Computed values

| crystal | symmetry | system | functional | remark | surface energy [J/m²] |
|---|---|---|---|---|---|
| AlCoTi (110) surface | Cmcm, no. 63 | 10.9 Å thick film | DFT-PBEsol | - | 2.45 |
| Re₄MoC₃ (101̄4) surface | P6̄m2, no. 187 | - | DFT (r2SCAN) | - | 3.87 |
| BaFe2P2 | I4/mmm | (101) surface, ending in P over Fe | DFT (r2SCAN) | - | 1.08 |
| cubic strontium titanium oxide (100) surface | Pm3̄m, no. 221 | - | DFT (r2SCAN) | - | 1.19 |
| Nb₁₄Ba₄O₂₃ (100) surface | Cmmm, no. 65 | terminated by Ba₂Nb₃O₈ over Nb₈O₇ | DFT (r2SCAN) | - | 0.94 |
| CoRu₃WSi₅ (110) surface | P4mm, no. 99 | 8.2 Å thick film | DFT (r2SCAN) | - | 1.45 |
| AgCs₃F₄ (100) surface | Immm, no. 71 | 10.1 Å thick film | r2SCAN+rVV10 | - | 0.45 |
| ZnCoRhTi (110) surface | F4̄3m, no. 216 | 4.2 Å thick film | PET-OMat-S (machine-learned potential) | - | 1.86 |
| AuLi₂Sb (311) surface | F4̄3m, no. 216 | - | r2SCAN+rVV10 | perhaps lowered by a distortion | 0.72 |
| Ga₉Cu₂Y₃ (123) surface | Immm, no. 71 | - | DFT (r2SCAN) | - | 1.06 |
| MgCd4S5 | I-4 | (210) surface, ending in MgCd4S5 over MgCd4S5 | r2SCAN+rVV10 | - | 0.63 |
| TcW₇Ba₁₅TlO₄₀ (101̄) surface | Cm, no. 8 | - | DFT (r2SCAN) | may be polar | 0.55 |
| HfNiLa₂O₆ (012) surface | P2₁/c, no. 14 | - | r2SCAN+U | - | 1.39 |
| NiPt₂Fe (100) surface | I4̄m2, no. 119 | 5.6 Å thick film | DFT (r2SCAN) | - | 2.25 |
| PtNp (110) surface | Cmcm, no. 63 | terminated by Np over Pt | DFT (r2SCAN) | - | 1.34 |
| Al₂SbP (110) surface | I4̄2d, no. 122 | terminated by Al over SbP | r2SCAN+rVV10 | - | 0.92 |
| Zr3Ru4In | R-3m | (10-14) surface | DFT (r2SCAN) | - | 2.34 |
| potassium strontium orthophosphate (KSrPO₄) | Pnma, no. 62 | (101) face, terminated by 2 O over K | DFT (r2SCAN) | - | 0.65 |
| AuSb (110) surface | Fm3̄m, no. 225 | 8.0 Å thick film | hybrid DFT (HSE06) | doubtful: it includes the strain energy of another functional's geometry | 0.54 |
| B19 TiPd | Pmma | (110) surface | DFT (r2SCAN) | - | 1.89 |
| HgMgTe₂ (011̄8) surface | R3m, no. 160 | - | DFT (r2SCAN) | - | 0.26 |
| CuAg₂YF₈ (011) surface | P1̄, no. 2 | terminated by a half-occupied layer of Cu over F | DFT (r2SCAN) | - | 0.41 |
| Ti4Fe | I4/m | (100) surface, 14.1 Å film | DFT (r2SCAN) | - | 2.44 |
| TiPtBa₂O₆ (110) surface | Fm3̄m, no. 225 | - | r2SCAN+U | - | 1.46 |